Calculated properties

Compound & Symmetry & Method & Width of the hyperbolic energy window [eV] & Chroma & CIELAB lightness & a* (+ red, − green) & Colour coordinate b* & Minimum plasma energy over polarizations [eV] \\
\hline
Al5 Cu1 & Cmcm, no. 63 & r2SCAN meta-GGA & 0.00 & 1 & 95 & 0.00 & 0.0 & 7.50 \\
Au3 Pr2 Sb1 & Pmm2, no. 25 & r2SCAN meta-GGA & 0.00 & 5 & 73.6 & -2 & 5 & 2.32 \\